Calculated properties

| Compound | Space group | Functional | Result |
|---|---|---|---|
| CaLaRh | R-3m | r2SCAN+rVV10 | energy above hull 100 meV/atom; cohesive energy 4.51 eV/atom; states at Fermi level 0.34 per eV per atom; unenhanced Sommerfeld coefficient 2.43 mJ/(mol K²); density 4.99 g/cm³ |
| Y₂Al₃Si₂ | C2/m, #12 | r²SCAN | energy above hull 0.0 meV/atom; cohesive energy 4.63 eV/atom; states at Fermi level 0.27 per eV per atom; unenhanced Sommerfeld coefficient 4.55 mJ/(mol K²); density 3.92 g/cm³ |
| Fe₆AlSi | Cmmm, #65 | r²SCAN | energy above hull 11 meV/atom; cohesive energy 4.72 eV/atom; states at Fermi level 0.40 per eV per atom; unenhanced Sommerfeld coefficient 7.60 mJ/(mol K²); density 6.85 g/cm³ |
| CoPt₂Ni | P4/mmm, #123 | PBEsol+DMFT | electronic heat capacity coefficient γ 61.28 mJ/(mol K²) |